crystal	symmetry	method	remark	result
Pd$_{3}$Se$_{4}$	C2/m, no. 12	r2SCAN	-	bulk modulus 80 GPa
Se$_{68}$As$_{27}$Ge$_{5}$ glass	-	r²SCAN+rVV10	a learned potential made the glass	harmonic heat capacity (500 K) 0.315 J/(g K); harmonic heat capacity (600 K) 0.317 J/(g K)
PbSe(100) with a TiAl(001) overlayer	-	r²SCAN+rVV10	-	shortest distance across 2.53 Å; interface dipole 0.239 eV
MnFe$_{2}$Ge$_{3}$	Cmmm, no. 65	r2SCAN	-	bulk modulus 106 GPa